{"compound": "rock-salt lead telluride", "method": "r²SCAN+rVV10", "total magnetic moment per atom [μB/atom]": 0.00}
{"compound": "Sr3CuFe2O8", "space_group": "Pmm2", "method": "r²SCAN+U", "total magnetic moment per atom [μB/atom]": 0.00}
{"compound": "ScCrAs2", "space_group": "R-3m", "system": "(11-20) facet, 3.8 Å slab", "method": "mBEEF", "total magnetic moment per atom [μB/atom]": 0.75}
{"compound": "CsAg2I3", "space_group": "Pnma", "method": "DFT (r2SCAN)", "total magnetic moment per atom [μB/atom]": 0.00}